formula; space group; case; functional; remark; result; experiment
vacancy-ordered double perovskite cesium hexachlorostannate; Fm-3m, No. 225; at 3 GPa; DFT-LDA; doubtful; hole mass (harmonic mean over directions) 1.156 m_e; -
Sb₂SeTe₂; R-3m, No. 166; two-dimensional structure, 2 layers; PBE+D3(BJ); -; cleavage energy 0.4 J/m2; -
YPdIn₂ intermetallic; Cmcm, No. 63; -; r2SCAN meta-GGA; -; volume 22 Å³/atom; -
HfTiSbP; P63mc; C substituting for P, 1 in 8; r2SCAN+D3(BJ)-ATM+SOC; doubtful: it includes the strain energy of another functional's geometry; substitution energy 1.6 eV; -
FeIrNi2; P-3m1; -; DFT (PBE); -; volume 12 Å³/atom; -
CsGdSnS₄ (cesium gadolinium tin sulfide); P2₁, No. 4; -; r2SCAN+rVV10; -; formation energy -1.5 eV/atom; -
NaZn₂GaO₄ (sodium zinc gallium oxide); Pmn2₁, No. 31; -; r2SCAN, averaged at 300 K; -; mean hole mass 2.36 mₑ; -
V₄Rh₇Ga₄ intermetallic; P-43m, No. 215; -; r2SCAN meta-GGA; -; "largest atomic moment 1.48 μB; magnetisation 0.00 T; size of the spin polarisation at Fermi level 0.0 %; lead of parallel spins over the best other order -43 meV per magnetic atom"; -
Nd14Ti15O39S12; Cmm2; -; r2SCAN meta-GGA; -; "density 5.10 g/cm³; energy above competing phases 21 meV/atom"; -
smithsonite (zinc carbonate); -; -; DFT (PBEsol); -; electron effective mass 0.67 m_e; -
CuSnO₂ (copper tin oxide); P4mm, No. 99; two-dimensional structure, 2 layers; DFT-LDA; doubtful; cleavage energy 0.5 J/m2; -
MgCdGe₂O₆; R3, No. 146; -; PET-OMAD-S (machine-learned potential); -; "transverse speed of sound in a polycrystal 3.508 km/s; elastic Debye temperature 532.4 K"; -
ordered HgTe₀.₂₅Se₀.₇₅; P-43m, No. 215; -; PBE+D3(BJ); -; volume 31 Å³/atom; -
rutile tin dioxide; P4₂/mnm, No. 136; -1.5% biaxial strain in the (001) plane, other dimensions held; MS2; -; electron effective mass 0.20 m_e; unstrained SnO2 (P42/mnm): electron mass 0.3 m_e (density-of-states)
α-germanium telluride; -; -2% biaxial strain in the (0001) plane; MACE-MPA-0 (machine-learned potential); -; "energy relative to the unstrained cell 4.713 meV/atom; mean in-plane stress, positive in tension -1.291 GPa"; -
gadolinium titanate pyrochlore; -; -; r2SCAN+U; -; volume 12 Å³/atom; -